* C13H10CuN2O6 (P-1): r2SCAN+rVV10 onset of opposite-spin states below the top of the valence band 0.38 eV, opposite-spin conduction band edge above the CBM 0.47 eV
* intermetallic MoNi2 (P6/mmm): GGA-PBEsol E_form -0.08 eV per atom